Simulation summary

compound  space group  functional  remark  result
Ta4WMo  P4/mmm, No. 123  r2SCAN  -  unit cell volume 103.1 Å³; number of formula units Z 1
C54 titanium disilicide  -  PET-OMAD-S (machine-learned potential)  -  unit cell volume (Z = 8) 330.9 Å³
BaPuO4  Pbcm, No. 57  r2SCAN  -  unit cell volume (Z = 4) 380.2 Å³
In4PAs3  I-42m  PBE  -  cell volume 460.8 Å³; number of formula units Z 2; volume per atom 28.80 Å³
CdZnSn2Sb4  Ama2  MACE-MPA-0 (machine-learned potential)  -  unit cell volume 1093 Å³; number of atoms in the cell 32
ZrTi3Ta2Ge4  Amm2, No. 38  optB88-vdW  -  unit cell volume 340.9 Å³; number of atoms in the cell 20
Ga2InB3N6  P3m1, No. 156  PET-MAD-S 1.6 (machine-learned potential)  -  cell volume V 110.7 Å³; number of atoms in the cell 12; volume per atom 9.223 Å³
TaSnS3Te  P3m1, No. 156  r2SCAN+D3(BJ)  -  conventional cell volume 135.8 Å³; number of atoms in the cell 6; volume per atom 22.63 Å³
Ba2Li3Se2Te2  I4/mmm  r2SCAN  -  unit cell volume 506.9 Å³; number of atoms in the cell 18; volume per atom 28.16 Å³
Rb4TiPtBr12  P-3m1, No. 164  PBE  -  unit cell volume 661.2 Å³; number of formula units Z 1; volume per atom 36.74 Å³
SnCd3SSe3  R3m  rev-vdW-DF2  -  unit cell volume (hexagonal axes, Z = 3) 576.7 Å³
H2P2ZrO6  P-3m1  MACE-MPA-0+D3(BJ) (machine-learned potential)  -  cell volume 138.6 Å³; number of formula units Z 1
Sc3HF2Br3I3  Cm, No. 8  r2SCAN+D3(BJ)  -  volume of the unit cell (24 atoms) 544.4 Å³; volume per atom 22.68 Å³
fcc tungsten  -  PBEsol  -  volume of the unit cell (4 atoms) 63.32 Å³; volume per atom 15.83 Å³
Ra3Se2O9  P63/mmc, No. 194  r2SCAN  -  unit-cell volume (28 atoms) 423.6 Å³
C15 Laves phase BaPd2  Fd-3m, No. 227  r2SCAN  -  conventional cell volume 514.5 Å³; number of formula units Z 8; volume per atom 21.44 Å³
SrPt3In2  P6/mmm, No. 191  LDA  -  unit cell volume (6 atoms) 120.2 Å³
rocksalt sodium bromide  -  PBEsol+D3(BJ)  -  volume of the unit cell (8 atoms) 196.6 Å³
BaYCuSe3  Cmcm, No. 63  HSE06  -  volume of the conventional unit cell (Z = 4) 623.8 Å³
stannite-type copper cobalt tin sulfide  -  PET-OMat-S (machine-learned potential)  not the ground state  volume of the conventional unit cell 316.1 Å³; number of formula units Z 2
potassium metaantimonate  Pnma, No. 62  PET-OMAD-S (machine-learned potential)  doubtful  conventional cell volume 252.9 Å³; number of atoms in the cell 20
Zr2Ir3CuSi4  P-4m2  PBEsol  -  unit cell volume 153.5 Å³; number of atoms in the cell 10
KPdF3  R-3c, No. 167  r2SCAN  -  unit cell volume (hexagonal axes) 457.8 Å³; number of atoms in the cell 30
TlCr5Se8  C2/m  vdW-DF-cx  -  cell volume 558.6 Å³; number of formula units Z 2